DFT results

A H interstitial (Hᵢ) in AgCdAlTe₃ (No. 8) (optimal growth conditions for forming the defect) was studied in r2SCAN+rVV10 with HSE06 band edges, where its energy of defect formation with the Fermi level at the gap centre equals 1.40 eV.

Within r2SCAN+rVV10 with HSE06 band edges, a H interstitial (Hᵢ) in KTbS₂ (No. 166) (optimal growth conditions for forming the defect) is found to have an energy of defect formation with the Fermi level at the gap centre of 1.68 eV.

Within r2SCAN with HSE06 band edges, S on F's site in SrAlF5 (P21/c) (site 4e at 0.22 0.61 0.85, in the growth that favours it most) (remark: further charges may be stable) is found to have an energy of defect formation with the Fermi level at the gap centre of 2.76 eV.

The K self-interstitial (Kᵢ) in cubic cesium potassium antimonide (optimal growth conditions for forming the defect) was studied in r2SCAN+rVV10 with HSE06 band edges, where its energy of defect formation with the Fermi level at the gap centre equals 1.93 eV.

Ge on B's site in NaBH4 (P42/nmc) (in equilibrium with the phases into which the crystal would decompose) was studied in r2SCAN with HSE06 band edges, where its energy of defect formation with the Fermi level at the gap centre equals 2.61 eV.

Tb on Cd's site in TlCd(NO2)3 (R3) (in equilibrium with the phases into which the crystal would decompose) was studied in r2SCAN with HSE06 band edges (remark: further charges may be stable), where its energy of defect formation with the Fermi level at the gap centre equals 1.48 eV.

Within r2SCAN+rVV10 with HSE06 band edges, Mg on the Ga site (MgGa) in ordered CuGa₀.₅Al₀.₅Te₂ (No. 82) (optimal growth conditions for forming the defect) is found to have an energy of defect formation with the Fermi level at the gap centre of -0.06 eV.

A vacancy on the I sublattice (VI) in Nb₃TeI₇ (No. 156) (3d (0.5, 0.5, 0.22), μi fixed by equilibrium with the decomposition products) was studied in r2SCAN+rVV10 with HSE06 band edges, where its energy of defect formation with the Fermi level at the gap centre equals 1.07 eV.

Within r2SCAN+rVV10 with HSE06 band edges, a vacancy on the Se sublattice (VSe) in BaBiSe₂F (No. 129) (Wyckoff 2c, x = 0.25, y = 0.25, z = 0.8, in the chemical potential limit that most favors the defect) (remark: further charges may be stable; By its imaginary polar vibration the perfect crystal would distort at 0 K, and these numbers are for the undistorted form) is found to have an energy of defect formation with the Fermi level at the gap centre of -0.71 eV.

Within r2SCAN+rVV10 with HSE06 band edges, Zr on the Cd site (ZrCd) in wurtzite cadmium selenide (optimal growth conditions for forming the defect) (remark: further charges may be stable) is found to have an energy of defect formation with the Fermi level at the gap centre of 0.36 eV.

N on the O site (NO) in Sr₄Cu₂O₇ (No. 14) (2a site (0, 0, 0), in equilibrium with the host's decomposition products) was studied in r2SCAN with HSE06 band edges, where its energy of defect formation with the Fermi level at the gap centre equals 4.28 eV.

A H interstitial (Hᵢ) in iodyl disulfate (No. 14) (at the chemical potentials of the host's decomposition phases) was studied in r2SCAN+rVV10 with HSE06 band edges (remark: further charges may be stable), where its energy of defect formation with the Fermi level at the gap centre equals 0.62 eV.

Within r2SCAN with HSE06 band edges, antisite Dy on the Sr sublattice (DySr) in double perovskite Sr₂DyNbO₆ (optimal growth conditions for forming the defect) (remark: further charges may be stable) is found to have an energy of defect formation with the Fermi level at the gap centre of -0.93 eV.

Al on the Zn site (AlZn) in LaYZn₂As₂O₂ (No. 99) (optimal growth conditions for forming the defect) was studied in r2SCAN with HSE06 band edges, where its energy of defect formation with the Fermi level at the gap centre equals 1.70 eV.

A vacancy on the O sublattice (VO) in KNd(SO₄)₂·H₂O (No. 14) (Wyckoff position 4e (0.3, 0.54, 0.53), at the chemical potential limit most favorable to the defect) was studied in r2SCAN with HSE06 band edges, where its energy of defect formation with the Fermi level at the gap centre equals 1.76 eV.

Within r2SCAN with HSE06 band edges, Sr on the Ag site (SrAg) in AgBiCr₂O₈ (No. 82) (at the chemical potentials of the host's decomposition phases) (remark: further charges may be stable; By its imaginary polar vibration the perfect crystal would distort at 0 K, and these numbers are for the undistorted form) is found to have an energy of defect formation with the Fermi level at the gap centre of -0.22 eV.

Mg on the Al site (MgAl) in Al₂CS (No. 115) (optimal growth conditions for forming the defect) was studied in r2SCAN with HSE06 band edges, where its energy of defect formation with the Fermi level at the gap centre equals 2.56 eV.

Within r2SCAN+rVV10 with HSE06 band edges, F on the Te site (FTe) in ordered CuInTe₁.₅S₀.₅ (No. 5) (2a (0, 0.76, 0), allowed μi giving the lowest defect ΔHf) is found to have an energy of defect formation with the Fermi level at the gap centre of 1.41 eV.

Antisite Be on the Zn sublattice (BeZn) in ZnBeTe₂ (No. 31) (optimal growth conditions for forming the defect) was studied in r2SCAN+rVV10 with HSE06 band edges, where its energy of defect formation with the Fermi level at the gap centre equals 0.03 eV.

F on S's site in Ag3Cu3P2S8 (P1) (site 1a at 0.4 0.5 0.78, in the growth that favours it most) was studied in r2SCAN with HSE06 band edges, where its energy of defect formation with the Fermi level at the gap centre equals 1.28 eV.

Within r2SCAN+rVV10 with HSE06 band edges, antisite Se on the Al sublattice (SeAl) in Mg₂Al₂Se₅ (No. 164) (optimal growth conditions for forming the defect) (remark: further charges may be stable) is found to have an energy of defect formation with the Fermi level at the gap centre of 0.85 eV.

O vacancy in Na2Ca3B5O8(SO4)2(OH)2Cl (C2/c) (site 8f at 0.22 0.03 0.39, in the growth that favours it most) was studied in r2SCAN with HSE06 band edges (remark: further charges may be stable), where its energy of defect formation with the Fermi level at the gap centre equals 2.11 eV.

Within r2SCAN with HSE06 band edges, interstitial H in Bi14Mo5O36 (C2) (in the growth that favours it most) (remark: further charges may be stable) is found to have an energy of defect formation with the Fermi level at the gap centre of 0.29 eV.

Within r2SCAN with HSE06 band edges, antisite Ti on the Si sublattice (TiSi) in fresnoite (Ba₂TiSi₂O₈) (optimal growth conditions for forming the defect) (remark: further charges may be stable) is found to have an energy of defect formation with the Fermi level at the gap centre of 0.86 eV.

O on the As site (OAs) in BeSiAsP (No. 24) (optimal growth conditions for forming the defect) was studied in r2SCAN with HSE06 band edges, where its energy of defect formation with the Fermi level at the gap centre equals 3.17 eV.

Li on the Zn site (LiZn) in ordered Mg₀.₂Zn₀.₈O (No. 156) (1a (0, 0, 0.4), allowed μi giving the lowest defect ΔHf) was studied in r2SCAN with HSE06 band edges (remark: further charges may be stable), where its energy of defect formation with the Fermi level at the gap centre equals 0.64 eV.

Si on the As site (SiAs) in MgAs₂ (No. 98) (optimal growth conditions for forming the defect) was studied in r2SCAN with HSE06 band edges, where its energy of defect formation with the Fermi level at the gap centre equals 1.84 eV.

Within r2SCAN with HSE06 band edges, the Cs self-interstitial (Csᵢ) in Cs₃ZnH₅ (No. 140) (at the chemical potentials of the host's decomposition phases) is found to have an energy of defect formation with the Fermi level at the gap centre of 1.02 eV.

Within r2SCAN with HSE06 band edges, Cr on Si's site in γ-Si3N4 (Fd-3m) (site 8a at 0.12 0.12 0.12, in the growth that favours it most) is found to have an energy of defect formation with the Fermi level at the gap centre of 2.18 eV.

Within r2SCAN with HSE06 band edges, a vacancy on the Ga sublattice (v_Ga) in gallium vanadate (No. 12) (optimal growth conditions for forming the defect) (remark: further charges may be stable) is found to have an energy of defect formation with the Fermi level at the gap centre of 3.84 eV.

Within r2SCAN with HSE06 band edges, a vacancy on the O sublattice (VO) in ordered PbZr₀.₅Ti₀.₅O₃ (No. 99) (1b (0.5 0.5 0.41), allowed μi giving the lowest defect E_form) (remark: further charges may be stable) is found to have an energy of defect formation with the Fermi level at the gap centre of 0.05 eV.

Within r2SCAN+rVV10 with HSE06 band edges, Cr on Si's site in orthorhombic SiS2 (Ibam) (in the growth that favours it most) is found to have an energy of defect formation with the Fermi level at the gap centre of 1.55 eV.